DFT results

Formula	Space group	Case	Functional	Remark	Result
Se-Te-As glass (28 at.% Te and 7 at.% As, balance Se)	-	-	r2SCAN+rVV10	a learned potential made the glass	constant-volume specific heat (harmonic approximation, 100 K) 0.208 J/(g K); constant-volume specific heat (harmonic approximation, 150 K) 0.237 J/(g K); constant-volume specific heat (harmonic approximation, 200 K) 0.250 J/(g K); constant-volume specific heat (harmonic approximation, 250 K) 0.257 J/(g K); constant-volume specific heat (harmonic approximation, 300 K) 0.261 J/(g K); constant-volume specific heat (harmonic approximation, 400 K) 0.265 J/(g K)
C24H46Cl2P2Pd	P-1	-	r2SCAN+rVV10	-	m_e* 31.00 m_0
BaSrCuZn	R3m	on the lattice of BaSrPtZn	DFT-r2SCAN	-	phonon-limited basal-plane resistivity at 300 K 35.74 μΩ·cm; c-axis ρ_e-ph at 300 K 42.38 μΩ·cm; electron-phonon coupling strength λ 0.405; electronic mean free path ℓ at 300 K 5.644 nm
KLiBeF4 (potassium lithium beryllium fluoride)	P63	-	DFT-r2SCAN	signs depend on the cell's orientation	Pockels tensor component r33 -0.66 pm/V; Pockels tensor component r41 0.21 pm/V; Pockels tensor component r13 0.17 pm/V; Pockels tensor component r51 0.08 pm/V